Task: estimate the HSE06 result for K₂CaI₄ (I4/mmm).
Answer: unit cell volume (Z = 2) 675.6 Å³

Q: What does PBEsol give for ScRuNiIn (F4̄3m)?
A: The unit cell volume is 247.3 Å³ and the number of atoms in the cell is 16.

Task: estimate the r²SCAN result for Ir₂Al₂Ge (P3̄m1).
Answer: unit cell volume 77.85 Å³, number of formula units Z 1 and volume per atom 15.57 Å³

Task: estimate the r²SCAN result for Al₃Pu(BO₃)₄ (C2).
Answer: unit cell volume 368.0 Å³ and number of formula units Z 2

Task: estimate the MACE-MPA-0 (machine-learned potential) result for CoCu₄Ti₇ (Cmm2).
Answer: unit cell volume (Z = 2) 361.9 Å³

Q: What does SevenNet-l3i5 (machine-learned potential) give for CsCuO (I4/mmm)?
A: The unit cell volume is 610.8 Å³ and the number of atoms in the cell is 24.

Q: What does r²SCAN give for Zn₃Ga₈ (Pm3̄m)?
A: The unit cell volume is 198.8 Å³ and the number of atoms in the cell is 11.

Q: What does vdW-DF give for NbWSe₄ (P6̄m2)?
A: The unit cell volume is 142.8 Å³ and the number of formula units Z is 1.

Q: What does MACE-MPA-0 (machine-learned potential) give for Zn₃STe₂ (C222)?
A: The unit cell volume (12 atoms) is 284.8 Å³ and the volume per atom is 23.73 Å³.

Task: estimate the r²SCAN result for MgTi₄VC₄N₂ (P3̄m1).
Answer: unit cell volume (Z = 1) 118.2 Å³ and volume per atom 9.850 Å³

Task: estimate the r²SCAN result for Mg₂Cd₃S₄Te (R3m).
Answer: unit cell volume (hexagonal axes) 789.4 Å³ and number of formula units Z 3

Task: estimate the PET-OMat-S (machine-learned potential) result for wurtzite CdO.
Answer: unit cell volume 68.31 Å³ and number of atoms in the cell 4

Task: estimate the r²SCAN result for IrAu₄Zn₅ (P4/mmm).
Answer: unit cell volume (10 atoms) 151.8 Å³

Q: What does r²SCAN give for Hf₂MnGe₂ (C2/m)?
A: The unit cell volume (20 atoms) is 343.8 Å³.

Q: What does r²SCAN give for Sc₄PdAg₃ (P4/mmm)?
A: The unit cell volume is 155.2 Å³ and the number of formula units Z is 1.

Task: estimate the r²SCAN result for Ti₂MnIr₂CoAl₂ (P4̄m2) (remark: doubtful).
Answer: unit cell volume 107.5 Å³ and number of formula units Z 1

Task: estimate the MACE-MPA-0 (machine-learned potential) result for ZrFe₆Ge₆ (P6/mmm).
Answer: unit cell volume 180.0 Å³ and number of formula units Z 1

Q: What does LDA give for Cu₈Al (I4/mmm)?
A: The unit cell volume (18 atoms) is 203.0 Å³.

Task: estimate the r2SCAN+rVV10 result for La₃Al₂Se₇ (P3).
Answer: unit cell volume 635.3 Å³ and number of formula units Z 2

Q: What does PET-OMat-S (machine-learned potential) give for Zr₄VN₄ (I4/m)?
A: The unit cell volume (18 atoms) is 229.4 Å³.

Task: estimate the PBEsol result for TaZr₂GeO₈ (P4̄m2).
Answer: unit cell volume (Z = 1) 130.2 Å³

Task: estimate the r2SCAN+rVV10 result for InTeSe (P2₁/c).
Answer: unit cell volume 367.9 Å³ and number of formula units Z 4

Q: What does r2SCAN+rVV10 give for HfZrS2Se2 (Pm)?
A: The unit cell volume is 143.9 Å³ and the number of formula units Z is 1.

Q: What does r²SCAN give for Rb₂Li₂HfSe₄ (C2/m)?
A: The unit cell volume (Z = 2) is 461.0 Å³.

Q: What does PBEsol give for PdAgCuSb (P3m1)?
A: The unit cell volume is 68.70 Å³ and the number of formula units Z is 1.

Task: estimate the r2SCAN+rVV10 result for CuPdTe3 (P21/m).
Answer: unit cell volume 491.0 Å³ and number of formula units Z 4

Task: estimate the r2SCAN+U result for CsFePaO₅ (C2/c).
Answer: unit cell volume (Z = 4) 569.3 Å³ and volume per atom 17.79 Å³

Q: What does r2SCAN+rVV10 give for La₄AsPSe₂ (P2/m)?
A: The unit cell volume (Z = 1) is 226.6 Å³.

Task: estimate the r²SCAN result for Ag₁₆Cu₈RhP₇Se₃₂ (P1).
Answer: unit cell volume 1469 Å³ and number of atoms in the cell 64

Q: What does PET-OMAD-S (machine-learned potential) give for Li₄Ba₃SrP₄ (C2/m)?
A: The unit cell volume is 575.7 Å³ and the number of formula units Z is 2.

Q: What does r2SCAN+D3(BJ) give for As₈Te₃ (R3̄m)?
A: The unit cell volume (hexagonal axes) is 796.6 Å³, the number of atoms in the cell is 33 and the volume per atom is 24.14 Å³.

Q: What does PBEsol give for WInO₄ (C2/m)?
A: The unit cell volume (24 atoms) is 286.2 Å³.